{"formula": "Ir₅Mg₂SiB₂", "sg": "#127", "xc": "HSE06 + SOC", "n_i(300 K) [cm^-3]": 4.3e+21, "n_i(600 K) [cm^-3]": 4.3e+21, "n_i(900 K) [cm^-3]": 4.4e+21}
{"formula": "SnTe₂S₆", "sg": "#12", "xc": "r2SCAN + SOC", "remark": "The undoped crystal's own electrons and holes change the coefficient by 10 μV/K or more up to 10¹⁸ per cm³ at 600 K and up to 10¹⁹ at 900 K, and the second set's often at heavier doping and lower temperature too. Those values hang on the gap, and on giving electrons and holes the same relaxation time. r2SCAN usually makes a gap too narrow. HSE06 gives these bands a gap of 1.13 eV", "n_i(600 K) [cm^-3]": 4.3e+16, "n_i(900 K) [cm^-3]": 1.3e+18}
{"formula": "beta-indium monoselenide", "xc": "HSE06 + SOC", "n_i(600 K) [cm^-3]": 1.2e+14, "n_i(900 K) [cm^-3]": 1.1e+16}
{"formula": "AgAuTe", "sg": "C2/m", "xc": "HSE06 + SOC", "n_i(300 K) [cm^-3]": 3.7e+20, "n_i(600 K) [cm^-3]": 3.9e+20, "n_i(900 K) [cm^-3]": 4.2e+20}
{"formula": "LaIrSi-type PtBaAs", "xc": "r2SCAN + SOC", "remark": "The undoped crystal's own electrons and holes change the coefficient by 10 μV/K or more up to 10²¹ per cm³ at 300 K, up to 10²¹ at 600 K and up to 10²¹ at 900 K, and the second set's often at heavier doping and lower temperature too. Those values, of which some even have their sign reversed, hang on the overlap, and on giving electrons and holes the same relaxation time. r2SCAN can close a real gap. HSE06 gives these bands no gap", "n_i(300 K) [cm^-3]": 3.8e+20, "n_i(600 K) [cm^-3]": 5.4e+20, "n_i(900 K) [cm^-3]": 7.8e+20}
{"formula": "HgCu₂SiS₄", "sg": "#121", "xc": "HSE06 + SOC", "n_i(900 K) [cm^-3]": 4e+15}
{"formula": "Al₂Te₅", "sg": "#12", "xc": "HSE06 + SOC", "n_i(900 K) [cm^-3]": 2.2e+16}
{"formula": "Cu3AsSe2S2", "sg": "C2", "xc": "HSE06 + SOC", "n_i(300 K) [cm^-3]": 1.5e+17, "n_i(600 K) [cm^-3]": 4.9e+18, "n_i(900 K) [cm^-3]": 2.3e+19}
{"formula": "indium monosulfide", "sg": "#166", "xc": "r2SCAN + SOC", "n_i(600 K) [cm^-3]": 1.9e+14, "n_i(900 K) [cm^-3]": 1.8e+16}
{"formula": "BiAg₂LaS₄", "sg": "#10", "xc": "r2SCAN + SOC", "remark": "The undoped crystal's own electrons and holes change the coefficient by 10 μV/K or more up to 10¹⁹ per cm³ at 900 K, and the second set's often at heavier doping and lower temperature too. Those values hang on the gap, and on giving electrons and holes the same relaxation time. r2SCAN usually makes a gap too narrow. HSE06 gives these bands a gap of 1.05 eV", "n_i(600 K) [cm^-3]": 4.5e+16, "n_i(900 K) [cm^-3]": 1.2e+18}
{"formula": "CuBiP₂Se₆", "sg": "#148", "xc": "HSE06 + SOC", "n_i(900 K) [cm^-3]": 1.1e+16}
{"formula": "SnZn₂Te₄", "sg": "#111", "xc": "r2SCAN + SOC", "remark": "The undoped crystal's own electrons and holes change the coefficient by 10 μV/K or more up to 10¹⁹ per cm³ at 300 K, up to 10²⁰ at 600 K and up to 10²⁰ at 900 K, and the second set's often at heavier doping and lower temperature too. Those values, of which some even have their sign reversed, hang on the gap, and on giving electrons and holes the same relaxation time. r2SCAN usually makes a gap too narrow. HSE06 gives these bands a gap of 0.19 eV", "n_i(300 K) [cm^-3]": 3.1e+18, "n_i(600 K) [cm^-3]": 1.5e+19, "n_i(900 K) [cm^-3]": 3.5e+19}
{"formula": "ZnNdAsO", "sg": "#129", "xc": "HSE06", "n_i(900 K) [cm^-3]": 3.8e+15}
{"formula": "K₅Te₃", "sg": "#87", "xc": "HSE06 + SOC", "n_i(600 K) [cm^-3]": 3.6e+17, "n_i(900 K) [cm^-3]": 5.5e+18}
{"formula": "VTaAg₆S₈", "sg": "#115", "xc": "HSE06 + SOC", "n_i(900 K) [cm^-3]": 5.5e+15}
{"formula": "CdBaSbF", "sg": "#129", "xc": "HSE06 + SOC", "n_i(600 K) [cm^-3]": 5.3e+16, "n_i(900 K) [cm^-3]": 8.1e+17}
{"formula": "YAgSi", "sg": "P-62m", "xc": "HSE06 + SOC", "n_i(300 K) [cm^-3]": 1.8e+20, "n_i(600 K) [cm^-3]": 2.3e+20, "n_i(900 K) [cm^-3]": 3.1e+20}
{"formula": "marcasite-type ruthenium diphosphide", "sg": "#58", "xc": "r2SCAN + SOC", "remark": "The undoped crystal's own electrons and holes change the coefficient by 10 μV/K or more up to 10¹⁸ per cm³ at 600 K and up to 10¹⁹ at 900 K, and the second set's often at heavier doping and lower temperature too. Those values hang on the gap, and on giving electrons and holes the same relaxation time. r2SCAN usually makes a gap too narrow. HSE06 gives these bands a gap of 1.05 eV", "n_i(300 K) [cm^-3]": 1.8e+14, "n_i(600 K) [cm^-3]": 2.6e+17, "n_i(900 K) [cm^-3]": 4.5e+18}
{"formula": "TiIrZnAl", "sg": "F-43m", "xc": "HSE06 + SOC", "n_i(600 K) [cm^-3]": 3.1e+17, "n_i(900 K) [cm^-3]": 6.2e+18}
{"formula": "CuInHfS4", "sg": "Imma", "xc": "r2SCAN + SOC", "remark": "The undoped crystal's own electrons and holes change the coefficient by 10 μV/K or more up to 10¹⁸ per cm³ at 600 K and up to 10¹⁹ at 900 K, and the second set's often at heavier doping and lower temperature too. Those values, of which some even have their sign reversed, hang on the gap, and on giving electrons and holes the same relaxation time. r2SCAN usually makes a gap too narrow. HSE06 gives these bands a gap of 1.29 eV", "n_i(300 K) [cm^-3]": 3.8e+14, "n_i(600 K) [cm^-3]": 3.2e+17, "n_i(900 K) [cm^-3]": 4.4e+18}
{"formula": "Ag₆SbAsS₆", "sg": "#146", "xc": "r2SCAN + SOC", "n_i(600 K) [cm^-3]": 3.2e+14, "n_i(900 K) [cm^-3]": 3.8e+16}
{"formula": "Zr₂SbP", "sg": "#194", "xc": "HSE06 + SOC", "n_i(300 K) [cm^-3]": 6.4e+20, "n_i(600 K) [cm^-3]": 7.1e+20, "n_i(900 K) [cm^-3]": 8.2e+20}
{"formula": "Hg₄Pt", "sg": "#229", "xc": "HSE06 + SOC", "n_i(300 K) [cm^-3]": 5.6e+20, "n_i(600 K) [cm^-3]": 5.8e+20, "n_i(900 K) [cm^-3]": 6.3e+20}
{"formula": "AlInSrTe₄", "sg": "#125", "xc": "HSE06 + SOC", "n_i(900 K) [cm^-3]": 2.2e+16}
{"formula": "CdHg₂SeS₂", "sg": "#36", "xc": "r2SCAN + SOC", "remark": "The undoped crystal's own electrons and holes change the coefficient by 10 μV/K or more up to 10¹⁹ per cm³ at 600 K and up to 10²⁰ at 900 K, and the second set's often at heavier doping and lower temperature too. Those values, of which some even have their sign reversed, hang on the gap, and on giving electrons and holes the same relaxation time. r2SCAN usually makes a gap too narrow. HSE06 gives these bands a gap of 0.79 eV", "n_i(300 K) [cm^-3]": 1.3e+16, "n_i(600 K) [cm^-3]": 6.3e+17, "n_i(900 K) [cm^-3]": 3.1e+18}
{"formula": "In₃AsTe₃", "sg": "#8", "xc": "r2SCAN + SOC", "remark": "The undoped crystal's own electrons and holes change the coefficient by 10 μV/K or more up to 10¹⁸ per cm³ at 300 K, up to 10¹⁹ at 600 K and up to 10²⁰ at 900 K, and the second set's often at heavier doping and lower temperature too. Those values, of which some even have their sign reversed, hang on the gap, and on giving electrons and holes the same relaxation time. r2SCAN usually makes a gap too narrow. HSE06 gives these bands a gap of 0.37 eV", "n_i(300 K) [cm^-3]": 4.3e+17, "n_i(600 K) [cm^-3]": 3.5e+18, "n_i(900 K) [cm^-3]": 1e+19}
{"formula": "Al₅Sb₃Te₃", "sg": "#25", "xc": "r2SCAN + SOC", "remark": "The undoped crystal's own electrons and holes change the coefficient by 10 μV/K or more up to 10¹⁸ per cm³ at 900 K, and the second set's often at heavier doping and lower temperature too. Those values hang on the gap, and on giving electrons and holes the same relaxation time. r2SCAN usually makes a gap too narrow. HSE06 gives these bands a gap of 1.43 eV", "n_i(600 K) [cm^-3]": 1.2e+15, "n_i(900 K) [cm^-3]": 1e+17}
{"formula": "SnZnCa", "sg": "#194", "xc": "HSE06 + SOC", "n_i(300 K) [cm^-3]": 1.3e+20, "n_i(600 K) [cm^-3]": 1.5e+20, "n_i(900 K) [cm^-3]": 2e+20}
{"formula": "bismuth oxysulfide", "sg": "#139", "xc": "HSE06 + SOC", "n_i(900 K) [cm^-3]": 6.6e+16}
{"formula": "PtCaP", "sg": "#26", "xc": "HSE06 + SOC", "n_i(300 K) [cm^-3]": 1.5e+19, "n_i(600 K) [cm^-3]": 3.8e+19, "n_i(900 K) [cm^-3]": 7e+19}
{"formula": "ZrAg₂BaS₄", "sg": "#23", "xc": "r2SCAN + SOC", "n_i(600 K) [cm^-3]": 1.4e+15, "n_i(900 K) [cm^-3]": 1e+17}
{"formula": "Au₂PdF₆", "sg": "#2", "xc": "r2SCAN + SOC", "remark": "The undoped crystal's own electrons and holes change the coefficient by 10 μV/K or more up to 10²⁰ per cm³ at 600 K and up to 10²¹ at 900 K, and the second set's often at heavier doping and lower temperature too. Those values, of which some even have their sign reversed, hang on the gap, and on giving electrons and holes the same relaxation time. r2SCAN usually makes a gap too narrow. HSE06 gives these bands a gap of 1.90 eV; The holes are so heavy that they may hop rather than move in bands, which the calculation assumes", "n_i(300 K) [cm^-3]": 1.6e+16, "n_i(600 K) [cm^-3]": 7.3e+18, "n_i(900 K) [cm^-3]": 6.8e+19}